First-principles data

[DFT-r2SCAN] amorphous AlO (atomic ratio Al:O = 40:60), Ge_Al defect, site average at EF = Ev, reservoirs: elemental Ge and fcc Al metal (remark: the same calculation in HSE06 failed its lab check; a learned potential made the glass): E_form for charge state +1 = 2.72 eV, E_form for charge state 0 = 5.63 eV, E_form for charge state -1 = 7.83 eV
[the RPA on the spins' coupling (on r2SCAN+U's orbitals)] CoSeO3·H2O (P21/c): E_AFM − EFM (RPA) = -7 meV per magnetic atom, J_RPA for the M–X–M superexchange path = -1.7 meV
[DFT-r2SCAN] SiTaW (Pnma), V_Si (q = 0) defect, periodic cell with 24 atoms: mean outward relaxation of the nearest neighbours around the defect = -0.062 Å, max. displacement of host atoms = 0.111 Å
[DFT-r2SCAN] Zn2TeSe (P-4m2), gap: G0W0, wavelength: 480, thickness: 500: calculated Kane parameter Ep for the transition across the lowest direct bandgap = 5.87 eV
[r2SCAN+SOC] Co2Ni3Pd (R-3m): spin-only saturation magnetization μ₀M_s = 1.11 T
[DFT-r2SCAN] Hf3NbRu4 (Pmmm): maximum ρλ over the transport axes = 27.7 ×10⁻¹⁶ Ω m²
[PBEsol+DMFT] AuNi2IO6 (R3): long-time d-shell moment in the paramagnet (maximum over sites) = 1.802 Bohr magnetons, max. d-shell μ_inst = 1.861 Bohr magnetons
[DD-RSH-CAM] CdCl4CuH8O4 (P-1), F_Cl defect (2-fold site), 1/12 substitution (remark: doubtful): calculated maximum gap around the Fermi energy = 6.533 eV
[r2SCAN+rVV10 and r2SCAN] La2Se4Zn (Fd-3m): Fröhlich α (electrons) = 1.03, binding energy of the electron polaron = 25 meV, electron effective mass including polaronic renormalisation = 0.27 m_0, Fröhlich coupling constant α for holes = 2.39, hole polaron binding energy = 60 meV, hole effective mass including the polaron correction = 2.3 m_0
[DFT-r2SCAN] Nb2O7Sr3 (Cmcm): net magnetic moment μ = 0.00 μB/atom
[DFT-r2SCAN] Co4SnU (F-43m): formation energy per atom = 0.07 eV/atom
[r2SCAN+rVV10 with HSE06 band edges] BaYCuTe3 (Cmcm), interstitial H: trap level Et − Ev (1+/0) = 0.66 eV, trap depth Ec − Et (1+/0) = 0.50 eV, trap level Et − Ev (0/1-) = 0.68 eV, trap depth Ec − Et (0/1-) = 0.48 eV
[DFT-r2SCAN] Ga2MnSc (Cmcm): bulk modulus = 90 GPa
[r2SCAN-L] AlGa2In2P5 (Imm2) (remark: doubtful: it includes the strain energy of another functional's geometry): alloy formation enthalpy from the Imm2 parent compounds Ga4AlP5 and In4AlP5 = 11.68 meV/atom
[DFT-r2SCAN] CdGaIr2 (P4/mmm): ρ = 15.52 g/cm³, mean distance to the closest neighbouring atom = 2.647 Å, a-axis lattice constant = 3.039 Å, lattice parameter c = 6.563 Å, mean Cd-site bond distance (CN = 8) = 2.831 Å
[DFT-r2SCAN] CdMo3O12Th (P6_3/m): electric field gradient Vzz at Mo = -2.88 ×10²¹ V/m², quadrupole asymmetry parameter for molybdenum = 0.11, magnitude of CQ(Mo) = 1.53 MHz, Mo NQR frequency ν_NQR (highest line) = 0.459 MHz